Simulation summary

r2SCAN+rVV10 predicts that cubic YMg(110) on a cubic ZnSe(110) substrate has a minimum atom–atom distance between film and substrate of 2.78 Å and an interface dipole barrier of -0.72 eV.

r2SCAN+rVV10 gives hexagonal Mg(0001) on a cubic CdTe(110) substrate a minimum atom–atom distance between film and substrate of 2.75 Å and an interface dipole barrier of -0.432 eV.

r2SCAN+rVV10 gives Fm-3m LaS(100) on Pnnm FeP2(101) a minimum atom–atom distance between film and substrate of 2.86 Å and an interface dipole barrier of -3.01 eV.

r2SCAN+rVV10 predicts that hexagonal LaCu2(10-10) on an orthorhombic LaYO3(100) substrate has a minimum atom–atom distance between film and substrate of 1.99 Å and an interface dipole barrier of 1.71 eV.

r2SCAN+rVV10 predicts that Pnma PtGe(011) on P63mc BeO(10-10) has a minimum atom–atom distance between film and substrate of 2.03 Å and an interface dipole barrier of 0.762 eV.

r2SCAN+rVV10 gives monoclinic TaSe3(001) on a tetragonal Ga2AsP(100) [zincblende (110)] substrate a minimum atom–atom distance between film and substrate of 2.32 Å and an interface dipole barrier of 1.07 eV.

r2SCAN+rVV10 gives P42/mnm MgH2(100) on Fd-3m Si(100), fit 3 a minimum atom–atom distance between film and substrate of 1.50 Å and an interface dipole barrier of -0.497 eV.

r2SCAN+rVV10 predicts that rhombohedral LaCuO3(01-12) on an α-Mg3Sb2(0001) substrate has a minimum atom–atom distance between film and substrate of 1.92 Å and an interface dipole barrier of 2.72 eV.

r2SCAN+rVV10 gives Fm-3m Pd(111) on P-31m SrSb2O6(10-11) a minimum atom–atom distance between film and substrate of 2.06 Å and an interface dipole barrier of -0.0683 eV.

r2SCAN+rVV10 predicts that body-centered tetragonal In(101) on an orthorhombic SrCaSn(001) substrate has a minimum atom–atom distance between film and substrate of 2.87 Å and an interface dipole barrier of 1.37 eV.

r2SCAN+rVV10 predicts that P6422 TaSi2(10-10) on Pnma CaZrO3(001) has a minimum atom–atom distance between film and substrate of 1.74 Å and an interface dipole barrier of 1.05 eV.

r2SCAN+rVV10 gives hexagonal ZrB2(11-20) on a tetragonal HfO2(001) substrate a minimum atom–atom distance between film and substrate of 2.02 Å and an interface dipole barrier of -0.87 eV.

r2SCAN+rVV10 predicts that WC-type MoP(0001) on a hexagonal BaNiO3(10-10) substrate has a minimum atom–atom distance between film and substrate of 1.92 Å and an interface dipole barrier of 1.71 eV.

r2SCAN+rVV10 gives NaCl-type LiH(100) on an orthorhombic Au2O3(110) substrate a minimum atom–atom distance between film and substrate of 0.99 Å and an interface dipole barrier of -3.16 eV.

r2SCAN+rVV10 predicts that hexagonal Ti(10-10) on a monoclinic MgWO4(010) substrate has a minimum atom–atom distance between film and substrate of 1.97 Å and an interface dipole barrier of 0.477 eV.

r2SCAN+rVV10 predicts that B2 HoRh(110) on a monoclinic Ga4GeO8(201) substrate has a minimum atom–atom distance between film and substrate of 2.15 Å and an interface dipole barrier of -1.03 eV.

r2SCAN+rVV10 predicts that tetragonal Nb4O5(100) on a tetragonal AlGaAs2(100) [zincblende (110)] substrate has a minimum atom–atom distance between film and substrate of 1.76 Å and an interface dipole barrier of -0.80 eV.

r2SCAN+rVV10 predicts that hexagonal Ti2AlC(0001) on a cubic Cs2PtCl6(111) substrate has a minimum atom–atom distance between film and substrate of 2.41 Å and an interface dipole barrier of -0.303 eV.

r2SCAN+rVV10 predicts that fcc Cu(100) on a cubic GaAs(100) substrate has a minimum atom–atom distance between film and substrate of 2.38 Å and an interface dipole barrier of -1.11 eV.

r2SCAN+rVV10 gives cubic HfB12(100) on a tetragonal WO3(001) substrate a minimum atom–atom distance between film and substrate of 1.97 Å and an interface dipole barrier of -2.05 eV.

r2SCAN+rVV10 gives δ-ZnCl2(110) on a cubic Si(111) substrate, coincidence cell 4 a minimum atom–atom distance between film and substrate of 2.11 Å.

r2SCAN+rVV10 predicts that face-centered cubic Ag(111) on a rhombohedral Ba3Nb2O8(0001) substrate, coincidence cell 2 has a minimum atom–atom distance between film and substrate of 2.81 Å and an interface dipole barrier of 2.15 eV.

r2SCAN+rVV10 gives face-centered cubic Ag(111) on a hexagonal MgTe(11-20) substrate, coincidence cell 2 a minimum atom–atom distance between film and substrate of 2.70 Å and an interface dipole barrier of -0.00953 eV.

r2SCAN+rVV10 predicts that monoclinic Ga2S3(010) on a trigonal Te(10-10) substrate has a minimum atom–atom distance between film and substrate of 2.61 Å.